Calculated properties

tetragonal BiLiRb2Cl6 (P4/mmm, tetragonal) | PBEsol+D3(BJ) | unit cell volume (Z = 1) 291.2 Å³ | volume per atom 29.12 Å³
BaPd2Al3 (P6/mmm) | PET-OMAD-S (machine-learned potential) | unit cell volume (Z = 1) 117.4 Å³
tetragonal MgCdN12 (I-4, tetragonal) | DFT (r2SCAN) | unit cell volume 1354 Å³ | number of formula units Z 2 | volume per atom 48.34 Å³
tetragonal PdPtCo2Si2 (P-4m2, tetragonal) | OFR2 | unit cell volume 80.82 Å³ | number of atoms in the cell 6